Within PBEsol, rock-salt KBr (space group Fm-3m) is found to have a hole eff. mass (directional harmonic avg.) of 1.245 m₀, a Hill-averaged shear modulus GH of 8.30 GPa, a modulus of elasticity (Hill average) of 21.23 GPa, an elastic constant C11 of 38.49 GPa, an elastic constant C12 of 4.77 GPa and an elastic constant C44 of 4.94 GPa. When KBr (Fm-3m) is measured, the shear modulus is 7.9 GPa, the Young's modulus is 26.9 GPa (cubic, single crystal), the C11 is 33.3 GPa (single crystal, 298 K), the C12 is 5.8 GPa (cubic, single crystal, 298 K) and the C44 is 5.1 GPa (rock-salt, single crystal, 293 K).
Within revPBE+D3(BJ), zincblende CdTe (space group #216) ([111] axis strained by -3%, remaining dimensions unchanged) is found to have a hole eff. mass (directional harmonic avg.) of 0.191 m₀. In experiments on unstrained CdTe (zincblende, F-43m), the hole mass is 0.75 m_e (300 K).
PbSnP2 (space group #160) was studied in LDA (remark: doubtful: the gap is so narrow that the bands may be inverted), where its hole eff. mass (directional harmonic avg.) equals 0.373 m₀.
rocksalt MgS (space group #225) was studied in revTPSS, where its hole eff. mass (directional harmonic avg.) equals 0.501 m₀.
ZnO (space group #216) (under an applied pressure of 9 GPa) was studied in PBE, where its hole eff. mass (directional harmonic avg.) equals 0.412 m₀. When ZnO (P63mc) at ambient pressure is measured, the hole mass is 0.59 m_e (overall value).
Within r²SCAN, NaTaN2 (space group #166) (-0.8% isotropic strain within the (11-20) plane) is found to have a hole eff. mass (directional harmonic avg.) of 0.361 m₀, an E(ε) − E(0) of 1.722 meV atom⁻¹ and a ⟨σ∥⟩ (tension positive) of -2.844 GPa.
Cr2Cl5 (space group C2/c) was studied in PBE (remark: doubtful: the gap is so narrow that the bands may be inverted), where its hole eff. mass (directional harmonic avg.) equals 2.033 m₀.
Within PBEsol+D3, zinc-blende CdS (space group F-43m) (+2.4% biaxial strain in the (001) plane, other dimensions held) is found to have a hole eff. mass (directional harmonic avg.) of 0.289 m₀, an E(ε) − E(0) of 12.03 meV atom⁻¹ and a ⟨σ∥⟩ (tension positive) of 3.119 GPa. In the lab, unstrained CdS (phase not stated) shows a hole mass of 0.8 m_e (weighted average).
Within PBEsol, rock-salt LiCl (space group Fm-3m) (+2.4% biaxial strain in the (001) plane) (remark: doubtful) is found to have a hole eff. mass (directional harmonic avg.) of 1.112 m₀.
Within rev-vdW-DF2+U, TiRuO3 (space group #161) is found to have a hole eff. mass (directional harmonic avg.) of 1.186 m₀.
Na2NiTiO4 (space group #10) (+0.75% isotropic strain within the (100) plane) was studied in PBE (remark: doubtful), where its hole eff. mass (directional harmonic avg.) equals 1.343 m₀.
Within PBEsol, wurtzite AlN (space group #186) (+1% uniaxial strain parallel to [11-20]) is found to have a hole eff. mass (directional harmonic avg.) of 0.647 m₀, an E(ε) − E(0) of 0.995 meV atom⁻¹ and an applied uniaxial stress (σ > 0 for tension) of 3.079 GPa.